Compound; Space group; Method; Result
ordered In0.625Ga0.375Te0.5Se0.5; P3m1; rev-vdW-DF2; "unit cell volume (16 atoms) 496.8 Å³; volume per atom 31.05 Å³"
Cl4 In1 Se1 Ta1; C2; r2SCAN meta-GGA; "cell volume V 405.1 Å³; number of atoms in the cell 14"
As2 Be1 Ge1; I-42d; r2SCAN meta-GGA; "cell volume V 316.3 Å³; number of atoms in the cell 16"
cubic SiB6; -; r2SCAN+D4; cell volume (7 atoms) 69.79 Å³
Ag1 In1 Zr1; P-6m2; r2SCAN meta-GGA; volume of the unit cell (Z = 3) 185.7 Å³
Be3 Ge4 Li8 O15; Cmc2_1; r2SCANh; volume of the unit cell (Z = 4) 957.6 Å³
TaNiP; Pnma; DFT (PBEsol); "unit-cell volume 151.2 Å³; number of atoms in the cell 12; volume per atom 12.60 Å³"
O7 Sr1 V3; Pmmn; r2SCAN+U; "unit cell volume 298.5 Å³; number of formula units Z 2"
Ag1 Sb1 Se3; C2/m; PET-OMat-S (machine-learned potential); conventional cell volume (20 atoms) 563.1 Å³
Al1 B3 P4; P-43m; DFT-LDA; "cell volume 107.3 Å³; number of atoms in the cell 8; volume per atom 13.41 Å³"
Cu1 In1; P4/mmm; PET-OMat-S (machine-learned potential); "volume of the conventional unit cell 35.21 Å³; number of formula units Z 1"
H1 K3 Te1; Pm-3m; r2SCAN meta-GGA; "unit cell volume 152.1 Å³; number of atoms in the cell 5"
ordered CuIn0.5Ga0.5Se2; I-4; PBEsol+U; unit cell volume (16 atoms) 364.8 Å³
Hf1 N6 Ti2 Zn3; C2/m; PET-OMat-S (machine-learned potential); "unit cell volume (24 atoms) 258.7 Å³; volume per atom 10.78 Å³"
Au2 Co2 Mo1; P-3m1; EAM (force field); "cell volume V 73.40 Å³; number of atoms in the cell 5; volume per atom 14.68 Å³"
Br1 Cu1; Pa-3; r2SCAN+D4; "unit cell volume 318.9 Å³; number of formula units Z 8"